La2SnSe5(100) surface (#55), 8.1 Å thick by DFT (LDA) (remark: doubtful: it includes the strain energy of another functional's geometry) → surface energy 0.51 J/m²
YMg2Cr3S8 (R-3m), (01-15) surface by DFT-r2SCAN (remark: may be polar) → surface energy 0.80 J/m²
Ga15Sn8IrO32 (P1), (010) surface by DFT-r2SCAN (remark: may be polar) → surface energy 0.76 J/m²
CdZn2S3(10-10) surface (#157), 5.8 Å thick by BLYP+D3 (remark: doubtful: it includes the strain energy of another functional's geometry) → surface energy 0.77 J/m²
half-Heusler ScRhTe(100) surface by DFT-r2SCAN → surface energy 1.17 J/m²
Mn3Ir4Ga(11-20) surface (#187) by DFT-r2SCAN → surface energy 2.12 J/m²
Li2Pd(11-20) surface (#191) by DFT-r2SCAN → surface energy 0.80 J/m²
CoNiTe4(010) surface (#12), 3.8 Å thick by SevenNet-l3i5 (machine-learned potential) → surface energy 0.39 J/m²
Sc4Ni3Ga(01-12) surface (#166), without spin polarization by DFT-r2SCAN → surface energy 1.46 J/m²
Mg2Y3Ag(110) surface (#123), 7.8 Å thick by DFT-HSE06 (remark: doubtful: it includes the strain energy of another functional's geometry) → surface energy 1.05 J/m²
Zr6Al2P(10-10) surface (#189), 13.0 Å thick by DFT-r2SCAN → surface energy 2.00 J/m²
LuTeH(11-20) surface (#187), 5.8 Å thick by r²SCAN+D3(BJ)-ATM+SOC → surface energy 1.03 J/m²
GdCo(21-30) surface (#194) by DFT-r2SCAN → surface energy 1.33 J/m²
B1 scandium monosulfide(100) surface by DFT-r2SCAN → surface energy 0.59 J/m²
TmCuZn2O4(11-21) surface (#164) by DFT-r2SCAN → surface energy 1.20 J/m²
Na3CoO2(100) surface (#136), 13.9 Å thick by r²SCAN+rVV10 (remark: doubtful: it includes the strain energy of another functional's geometry) → surface energy 0.57 J/m²